Calculated properties

Formula  Space group  Theory  Cell volume V (hexagonal axes, 18 atoms) [Å³]
Nb2AuAl3  R-3m  PBEsol  284.8